r2SCAN + spin-orbit coupling gives Sr2GeS4 [Ama2] a SOC-induced valence-band spin splitting of 0.00 meV and an energy separation of the spin-split conduction bands of 0.00 meV. r2SCAN + spin-orbit coupling gives RhGeS [P2_1, no. 4] a SOC-induced valence-band spin splitting of 70 meV, an energy separation of the spin-split conduction bands of 0.00 meV and a k-linear conduction-band spin-splitting coefficient of 0.12 eV Å. r2SCAN + spin-orbit coupling predicts that YAgTeSe [Cmm2, no. 35] has a SOC-induced valence-band spin splitting of 0.00 meV, a valence-band spin-splitting coefficient α of 0.13 eV Å and an energy separation of the spin-split conduction bands of 0.00 meV. r2SCAN + spin-orbit coupling gives WO3N2H4 [P3_221, no. 154] a SOC-induced valence-band spin splitting of 11 meV, a valence-band spin-splitting coefficient α of 0.09 eV Å and an energy separation of the spin-split conduction bands of 240 meV. r2SCAN + spin-orbit coupling predicts that VOF3 [Cmc21] has a SOC-induced valence-band spin splitting of 2 meV and an energy separation of the spin-split conduction bands of 27 meV. r2SCAN + spin-orbit coupling gives K3LuSi2O7 [P63/mmc] a SOC-induced valence-band spin splitting of 0.00 meV, a valence-band spin-splitting coefficient α of 0.00 eV Å, an energy separation of the spin-split conduction bands of 0.00 meV and a k-linear conduction-band spin-splitting coefficient of 0.00 eV Å. r2SCAN + spin-orbit coupling predicts that Rb3La3ZrSe8 (rubidium lanthanum zirconium selenide) [R-3m, no. 166] has a SOC-induced valence-band spin splitting of 0.00 meV, a valence-band spin-splitting coefficient α of 0.00 eV Å, an energy separation of the spin-split conduction bands of 0.00 meV and a k-linear conduction-band spin-splitting coefficient of 0.00 eV Å. r2SCAN + spin-orbit coupling predicts that C13H19NO3 [P2_1, no. 4] has a SOC-induced valence-band spin splitting of 0.00 meV and an energy separation of the spin-split conduction bands of 0.00 meV. r2SCAN + spin-orbit coupling gives C7H14N2O4 [P-1] a SOC-induced valence-band spin splitting of 0.00 meV, a valence-band spin-splitting coefficient α of 0.00 eV Å, an energy separation of the spin-split conduction bands of 0.00 meV and a k-linear conduction-band spin-splitting coefficient of 0.00 eV Å. r2SCAN + spin-orbit coupling gives K4Be3O5 (potassium beryllium oxide) [C2/c, no. 15] a SOC-induced valence-band spin splitting of 0.00 meV, a valence-band spin-splitting coefficient α of 0.00 eV Å, an energy separation of the spin-split conduction bands of 0.00 meV and a k-linear conduction-band spin-splitting coefficient of 0.00 eV Å.